Computed values

Within r2SCAN with HSE06 band edges, Ti_{Ta} in Ta2Sr4O9 [P6_3/m, no. 176] is found to have a (+/-) transition level above the valence band of 1.31 eV, a (+/-) transition level below the conduction band of 4.58 eV, a (-/2-) double acceptor level above the valence band of 5.30 eV and a (-/2-) double acceptor level below the conduction band of 0.59 eV.
TaTiN2 [Pmma] was studied in optB86b-vdW, where its density of states within about 0.2 eV of the Fermi energy equals 0.475 states/eV per atom.
LaBaO [P4/nmm, no. 129] was studied in r²SCAN, where its G-modulus equals 13 GPa and its E equals 33 GPa.
Within PET-MAD-S 1.6 (machine-learned potential), stannite ZnCu2GeTe4 (+1.5% axial strain in the [100] direction) (remark: without LO-TO splitting) is found to have a highest phonon wavenumber at q = 0 (without LO–TO splitting) of 218 cm-1.
Within PBEsol, AuPd2Sr [R-3m, no. 166] (remark: without LO-TO splitting) is found to have a highest phonon wavenumber at q = 0 (without LO–TO splitting) of 183 cm-1.
Sr_{i} in cubic antiperovskite BiSr3N was studied in r2SCAN+rVV10 with HSE06 band edges (remark: further charges may be stable), where its (2+/+) double donor level above the valence band equals 0.90 eV, its (2+/+) double donor level below the conduction band equals 0.02 eV, its (+/0) donor level above the valence band equals 0.92 eV and its (+/0) donor level below the conduction band equals 0.01 eV.
Within HSE06+SOC, ZnSiP [C2/m, no. 12] is found to have a smallest eigenvalue of the σ/τ tensor at zero doping and 300 K of 0.00023 ×10¹⁸ per Ω m s, a smallest eigenvalue of the σ/τ tensor at zero doping and 600 K of 0.025 ×10¹⁸ per Ω m s and a smallest eigenvalue of the σ/τ tensor at zero doping and 900 K of 0.20 ×10¹⁸ per Ω m s.
SnZnTb [P6_3/mmc, no. 194] was studied in r²SCAN, where its volume per atom equals 23.1 Å^3/atom.
Within r2SCAN+rVV10 with HSE06 band edges, monoclinic Cu2SiS3(010) on an orthorhombic Y3TaO7(100) substrate is found to have a ΔE_v (film relative to the substrate) of 1.84 eV and a ΔE_c (film relative to the substrate) of -0.72 eV.
The (001) surface of TiNi4P2 [P42/mnm] (3.5 Å film) was studied in PBEsol, where its work function φ equals 4.84 eV.
Na4CP2O7·2H2O [P-4, no. 81] was studied in r2SCAN+rVV10, where its B_0 equals 42 GPa.
Within WC, SnTi2Mg [P4/mmm, no. 123] (fixed MgSc2Sn cell) (remark: doubtful) is found to have a density of states within about 0.2 eV of the Fermi energy of 1.389 states/eV per atom, an average Fermi velocity of 2.237 10⁵ m/s and a maximum atom-resolved spin moment of 0.000 Bohr magnetons.
InGaBAlP4 [Pm, no. 6] (-1.2% axial strain in the [001] direction) was studied in r²SCAN, where its volume per atom equals 19.2 Å^3/atom.
Within HISS, SiC [P3m1, no. 156] (+3% [11-20] uniaxial strain, lateral dimensions fixed) is found to have a calculated minimum direct band gap of 4.391 eV, a strain energy per atom of 15.29 meV per atom and a uniaxial stress (+ tensile, − compressive) of 15.69 GPa. Experimentally, unstrained SiC (cubic, F-43m) has a smallest direct gap of 6.0 eV (300 K).
Within r2SCAN with HSE06 band edges, Zn on Hg's site in HgZnS2 [P-4m2] (in the growth that favours it most) is found to have a defect formation enthalpy with the Fermi energy at midgap of -0.05 eV.
AlTa5B2 [I4/mcm, no. 140] was studied in r²SCAN, where its Im ε_inter at ħω = 3 eV equals 14 and its Im ε_inter at ħω = 5 eV equals 11.